DFT results

Compound, Space group, Functional, Remark, Result
FeRhAs, Pnma, DFT-PBE, -, volume of the conventional unit cell 163.4 Å³; number of atoms in the cell 12; volume per atom 13.62 Å³
MnNi, R-3m, DFT-PBEsol, doubtful, "volume of the unit cell (hexagonal axes, 6 atoms) 61.73 Å³; volume per atom 10.29 Å³"
Sc4AuAg2Cd, R-3m, optPBE-vdW, -, "cell volume V (hexagonal axes, Z = 3) 494.9 Å³"
Cr2Mn4Zn3C3, C2/c, DFT-r2SCAN, -, volume of the conventional unit cell 547.2 Å³; number of formula units Z 4; volume per atom 11.40 Å³